MACE-MPA-0 (machine-learned potential) predicts that Sc3Zr2Co2 [C2/m, #12] has a unit-cell volume (Z = 2) of 274.7 Å³ and a volume per atom of 19.62 Å³.